Simulation summary

| Crystal | Space group | Theory | Result |
|---|---|---|---|
| monoclinic Ti2BiO6 | C2/c | r²SCAN+rVV10 | unit cell volume 884.2 Å³; number of atoms in the cell 72 |
| Rb2ZrIBr5 | I4mm | r²SCAN+rVV10 | cell volume (18 atoms) 626.4 Å³; volume per atom 34.80 Å³ |